AgHg2InS4 in Cm | r²SCAN+rVV10 | volume of the unit cell: 398.6 Å³ | number of atoms in the cell: 16
Rb3LaSm2S6 in No. 12 | r²SCAN+rVV10 | volume of the conventional unit cell: 693.8 Å³ | number of atoms in the cell: 24
CaSiF6 in No. 225 | SCAN+rVV10 | unit cell volume: 483.8 Å³ | number of atoms in the cell: 32 | volume per atom: 15.12 Å³
ordered Sc0.25Al0.75N in No. 156 | r2SCAN meta-GGA | cell volume V: 87.20 Å³ | number of atoms in the cell: 8
SrZrN2 in No. 122 | r2SCAN meta-GGA | volume of the conventional unit cell (Z = 4): 286.1 Å³
TiAu4 in No. 87 | EAM (force field) | volume of the conventional unit cell: 174.1 Å³ | number of formula units Z: 2
Sc5AlN6 in P2/m | DFT (PBEsol) | unit-cell volume: 129.0 Å³ | number of formula units Z: 1 | volume per atom: 10.75 Å³
Nb8Ni3Pt in No. 12 | optPBE-vdW | unit cell volume (Z = 2): 386.9 Å³
HfSi in No. 65 | MACE-MPA-0 (machine-learned potential) | unit cell volume: 71.59 Å³ | number of formula units Z: 2
Zn16GeSi15As16P16 in C2 | r²SCANh | conventional cell volume: 2579 Å³ | number of atoms in the cell: 128
CoMnO3(OH) in No. 31 | r2SCAN meta-GGA | unit cell volume (14 atoms): 109.8 Å³
AlTiS3 in No. 8 | r²SCAN+rVV10 | cell volume (Z = 32): 2885 Å³